Simulation summary

Formula & Symmetry & Functional & Result \\
\hline
Cd2SeTe & I-42d & PBEsol & unit cell volume (16 atoms) 496.1 Å³ \\
In5As2Sb3 & No. 119 & PBEsol & unit cell volume 639.3 Å³; number of atoms in the cell 20 \\